Simulation summary

We ran HSE06+BSE on CoNaCs<sub>2</sub>C<sub>6</sub>N<sub>6</sub> in Fm-3m, cubic ((001) biaxial strain, ε = +1.2%) and found that its E<sub>opt</sub> (first bright exciton) is 5.631 eV and its refractive index n at 589 nm with electron-hole interaction is 1.626.